[r2SCAN+rVV10] La4SbP2 (Cmcm): mean Bader basin volume V_Bader of La = 26.5 Å3, mean Bader basin volume V_Bader of Sb = 46.2 Å3, mean Bader basin volume V_Bader of P = 32.7 Å3
[r²SCAN] Al3P2As (C2/m), Immm ordering: atomic volume = 17 Å^3/atom
[HSE06 + spin-orbit coupling] CdInSbTe (R3m): conductivity-to-relaxation-time ratio (undoped, a direction, 300 K) = 1.8e-05 ×10¹⁸ per Ω m s, conductivity-to-relaxation-time ratio (undoped, a direction, 600 K) = 0.011 ×10¹⁸ per Ω m s, conductivity-to-relaxation-time ratio (undoped, a direction, 900 K) = 0.12 ×10¹⁸ per Ω m s, σc/τ (undoped, 300 K) = 1e-05 ×10¹⁸ per Ω m s, σc/τ (undoped, 600 K) = 0.0069 ×10¹⁸ per Ω m s, σc/τ (undoped, 900 K) = 0.078 ×10¹⁸ per Ω m s
[HSE06 + spin-orbit coupling] Sb2TeS2 (R3m): intrinsic Seebeck coefficient along the c axis at 600 K = 359 uV/K, intrinsic Seebeck coefficient along the c axis at 900 K = 319 uV/K